Crystal  Symmetry  Theory  Remark  Result
ordered KGeTa0.5Nb0.5O5  Pna21, orthorhombic  r²SCAN  -  volume of the unit cell 993.9 Å³; number of atoms in the cell 64
GeSiO4  I41/amd, tetragonal  SevenNet-l3i5 (machine-learned potential)  -  volume of the unit cell 227.9 Å³; number of formula units Z 4
ZnAlGaSe2S2  P222, orthorhombic  PBEsol  -  volume of the unit cell (14 atoms) 304.3 Å³
rock-salt PbTe  Fm-3m  PBEsol  -  volume of the unit cell (8 atoms) 266.6 Å³
NaInBr4  P212121, orthorhombic  r²SCAN  -  volume of the unit cell 798.5 Å³; number of formula units Z 4
FeBiO4  I41md  SevenNet-0 (machine-learned potential)  -  volume of the unit cell 305.3 Å³; number of formula units Z 4
RhCu2Mg3  P4/mmm, tetragonal  optB88-vdW  -  volume of the unit cell (Z = 1) 92.43 Å³
Hf4ZrSe8Te2  P3m1, trigonal  r²SCAN+rVV10  -  volume of the unit cell 396.0 Å³; number of formula units Z 1
C20H22N4O6  P-1, triclinic  r²SCAN+rVV10  -  volume of the unit cell (52 atoms) 466.4 Å³
InGaNAs  P3m1  PET-OMAD-S (machine-learned potential)  -  volume of the unit cell (4 atoms) 75.52 Å³
Na2PdH2F8  C2/m  r²SCAN  -  volume of the unit cell (26 atoms) 292.2 Å³
Cs2KFe(CN)6  P21/c, monoclinic  r²SCAN  -  volume of the unit cell 695.7 Å³; number of atoms in the cell 32
TiGeO4  Cmmm, orthorhombic  rigid-ion Morse (force field)  -  volume of the unit cell 119.1 Å³; number of formula units Z 2
Pd4Co3CuO8  R-3m, rhombohedral  PBEsol  -  volume of the unit cell (hexagonal axes) 494.9 Å³; number of formula units Z 3
NaAlSbAs3  Pnma, orthorhombic  r²SCAN+rVV10  -  volume of the unit cell 588.7 Å³; number of atoms in the cell 24; volume per atom 24.53 Å³
CaLuSe2  R-3m, rhombohedral  BEEF-vdW  -  volume of the unit cell (hexagonal axes) 294.8 Å³; number of atoms in the cell 12; volume per atom 24.56 Å³
NiF3  C2/m, monoclinic  r²SCAN+U  -  volume of the unit cell (Z = 8) 482.6 Å³; volume per atom 15.08 Å³
CoSn4  Ccce, orthorhombic  N12  -  volume of the unit cell 427.0 Å³; number of atoms in the cell 20
Ir2ZnGa  P4/mmm, tetragonal  PBEsol  -  volume of the unit cell (4 atoms) 54.04 Å³; volume per atom 13.51 Å³
TiTeSe2S2  P-1, triclinic  LDA  -  volume of the unit cell (12 atoms) 266.3 Å³; volume per atom 22.19 Å³
PbP  P-3m1, trigonal  rev-vdW-DF2  -  volume of the unit cell 97.33 Å³; number of formula units Z 2; volume per atom 24.33 Å³
YScIn2N4  Cm, monoclinic  r²SCAN  -  volume of the unit cell (16 atoms) 206.2 Å³
MgGa6Al  P4/mmm  r²SCAN  -  volume of the unit cell (Z = 1) 140.0 Å³; volume per atom 17.50 Å³
monoclinic InSe  -  PBE+D3(BJ)  -  volume of the unit cell (Z = 4) 205.9 Å³; volume per atom 25.73 Å³
Mg3Al4O9  Cmm2  HSE06  -  volume of the unit cell (Z = 6) 1068 Å³; volume per atom 11.12 Å³
BClBrI  P21/m, monoclinic  r²SCAN+D3(BJ)  -  volume of the unit cell 261.0 Å³; number of formula units Z 2; volume per atom 32.63 Å³
Al2PAs  P-4m2, tetragonal  PET-MAD-S 1.6 (machine-learned potential)  -  volume of the unit cell 173.6 Å³; number of formula units Z 2
ferroelectric LiNbO3  R3c, rhombohedral  PBE  -  volume of the unit cell (hexagonal axes, Z = 6) 326.8 Å³
Sn3GeSi2N8  Imm2, orthorhombic  MACE-MPA-0+D3(BJ) (machine-learned potential)  -  volume of the unit cell 306.8 Å³; number of formula units Z 2
ZnTe  -  PBE+D3(BJ)  -  volume of the unit cell 225.5 Å³; number of atoms in the cell 8
Bi2Mn2O3Se2  I4/mmm, tetragonal  PET-OMat-S (machine-learned potential)  not the ground state  volume of the unit cell 322.9 Å³; number of atoms in the cell 18
ZnMoS4  P2/c, monoclinic  PBEsol  -  volume of the unit cell (Z = 2) 240.3 Å³; volume per atom 20.03 Å³